First-principles data

Fe2TiO5 (space group Cmcm) | r²SCAN+U | distance to the next valence band of its spin 0.00 eV
a-Si0.68Al0.26Ca0.06O0.81N0.66 | r²SCAN+rVV10 (remark: a learned potential made the glass) | mean Born charge (Al) 2.74 e | mean Born charge (Ca) 2.47 e | mean Born charge (N) -2.22 e | mean Born charge (O) -1.91 e | mean Born charge (Si) 3.17 e
Ba3Sn2 (space group P4_32_12), Ge substitutional on Sn (Ge_Sn), under the most favorable growth conditions for the defect | r²SCAN with HSE06 band edges | formation energy with Fermi level in mid gap 0.25 eV
CuMnP2S6 (space group C2) | r²SCAN+rVV10 | electrons per atom (filled shells, Cu 3d) 9.6 | band centre from the valence band top (filled shells, Cu 3d) -2.35 eV | electrons per atom (filled shells, Mn 3d) 5.3 | band centre from the valence band top (filled shells, Mn 3d) -3.00 eV | electrons per atom (filled shells, P 3p) 2.9 | electrons per atom (filled shells, S 3p) 4.6
RhPd5Pt6 (space group Immm) | r²SCAN | Curie temperature 368 K | mean field temperature 490 K | Curie Weiss temperature 453 K | magnon bandwidth 835 meV
TiTa2Mo5 (space group I4/mmm), neutral Ti-on-Mo antisite defect (Ti_Mo) (next to 8 Mo), 32-atom supercell | r²SCAN | mean outward shift of the defect site's first shell of neighbours 0.034 Å | largest shift of a host atom 0.034 Å
ThIr3B2 (space group P6/mmm) | r²SCAN | mean on site force constant (Th) 122 N/m | mean on site force constant (Ir) 210 N/m | mean on site force constant (B) 129 N/m
Y2Ni3PtGa4 (space group P-4m2) | r²SCAN | width of hyperbolic range 0.00 eV | mean interband ε2 from 800 to 2500 nm 43
HfZr3Bi2 (space group Cmmm) | r²SCAN | unscreened plasma energy of free electrons 3.14 eV | least unscreened plasma energy over polarisations 2.59 eV | lowest plasmon 17.35 eV | plasmonic quality −ε1/ε2 at 633 nm 0.02 | sunlight absorbed by an opaque piece 44 % | daylight through a 10 nm film 24 %
V4Fe2N (space group Fd-3m) | r²SCAN | volume 11 Å³ per atom
NbRhCoNi3 (space group R3m) | GGA-PBEsol (remark: not the ground state) | formation energy -0.2 eV per atom
TaVB4 (space group P6/mmm) | DFT-LDA | calculated band gap 0.0 eV
CdZn2SSe2 (space group Cm), +3% uniaxial strain along [100], other dimensions held | GGA-PBEsol | lowest optical phonon at the zone centre (negative if imaginary) 54.33 cm⁻¹
Ba2BiTaO6 (space group R-3), In substitutional on Bi (In_Bi), substituted fraction x = 1/4 | r²SCAN+D3(BJ)-ATM | substitution energy -1.8 eV
Ba4BiPO (space group I4mm), electrons | HSE06 + SOC | highest power factor over relaxation time (300 K) 2.6 ×10¹⁰ W/(m K² s) | highest power factor over relaxation time (600 K) 6.9 ×10¹⁰ W/(m K² s)
Y6Zn5Si (space group Cmmm) | r²SCAN | field gradient Vzz (Si) 0.60 ×10²¹ V/m² | field gradient's asymmetry (Si) 0.31
slawsonite (SrAl2Si2O8) | HSE | calculated least direct gap 6.70 eV | calculated band gap with spin-orbit coupling 6.70 eV
LiAcPt2Si2 (space group P-3m1) | r²SCAN | states at the Fermi level per eV per atom of its element (Ac 6d) 0.52 | states at the Fermi level per eV per atom of its element (Ac 5f) 0.10 | states at the Fermi level per eV per atom of its element (Pt 5d) 0.24 | states at the Fermi level per eV per atom of its element (Si 3p) 0.35
(100)-oriented CsRbSb2S4 surface (space group C2), 19.7 Å thick | vdW-DF-C09 | calculated smallest direct gap 1.822 eV
IrP2 (space group P2_1/c), Se substitutional on P (Se_P), 4e site at (0.34, 0.62, 0.13), most favorable growth conditions for the defect | r²SCAN with HSE06 band edges (remark: further charges may be stable) | formation energy with Fermi level in mid gap 0.47 eV
Ag2GeSSe2 (space group Cmc2_1) | GGA-PBEsol | density of states within about 0.4 eV of the Fermi level 0.111 states/eV per atom | shear modulus (Hill average) 14.85 GPa | Young's modulus (Hill average) 40.81 GPa | Poisson's ratio (Hill average) 0.374 | longitudinal speed of sound in a polycrystal 3.628 km/s | transverse speed of sound in a polycrystal 1.627 km/s
CsGe2SiAsP2 (space group C2/m) | r²SCAN+rVV10 | magnetic moment 0.0 μB per atom
KNaMoO2F4 (space group P4/nmm), hole transport | r²SCAN + SOC (remark: The holes are so heavy that they may hop rather than move in bands, which the calculation assumes) | highest power factor over relaxation time (300 K) 11 ×10¹⁰ W/(m K² s) | highest power factor over relaxation time (600 K) 8.9 ×10¹⁰ W/(m K² s) | highest power factor over relaxation time (900 K) 6.8 ×10¹⁰ W/(m K² s)
Ba4Y2Cu5PdO14 (space group Pmmm) | r²SCAN | magnetisation 0.024 T | spin polarisation at Fermi level -26 %
LaAcCuS4 (space group P2_1/m) | r²SCAN | quadrupole coupling size (Cu) 24.9 MHz | highest NQR line (Cu) 14.2 MHz | field gradient Vzz (Ac) 9.13 ×10²¹ V/m² | field gradient's asymmetry (Ac) 0.49
Cs2CeAg2Se4 (space group C2/m) | r²SCAN+rVV10 | electron effective mass 26.00 electron masses
RbSc4S6 (space group C2/m) | r²SCAN | bulk modulus 55 GPa
Zn3Se2S (space group Cc) | r²SCAN (remark: signs depend on the cell's orientation) | piezoelectric strain coefficient (d11) 0.4 pC/N | piezoelectric strain coefficient (d12) -0.4 pC/N | piezoelectric strain coefficient (d13) 0.0 pC/N | piezoelectric strain coefficient (d15) 0.4 pC/N | piezoelectric strain coefficient (d24) 0.7 pC/N | piezoelectric strain coefficient (d26) -0.7 pC/N
BaLu2Si3O10 (space group P2_1/m) | r²SCAN | electrons per atom (filled shells, Ba 5p) 5.9 | band centre from the valence band top (filled shells, Ba 5p) -10.33 eV | electrons per atom (filled shells, Lu 5d) 1.2 | band centre from the valence band top (filled shells, Lu 5d) -2.92 eV | electrons per atom (filled shells, Lu 4f) 14 | band centre from the valence band top (filled shells, Lu 4f) -1.47 eV
cubic HoTl(100)/cubic NaCl(100) junction | r²SCAN+rVV10 | shortest distance across 2.75 Å | interface dipole 1.66 eV
(102)-oriented Cu2InAlS4 surface (space group I-4), Cu2InAlS3-terminated, with S beneath, from the bulk band edges | HSE | surface ionization energy 6.1 eV
HfTa (space group Pm-3m), -2.25% biaxial strain in the (001) plane | HSEsol | density of states within about 0.2 eV of the Fermi level 1.457 states/eV per atom | mean Fermi velocity 4.830 10⁵ m/s | mean in-plane stress, positive in tension 2.594 GPa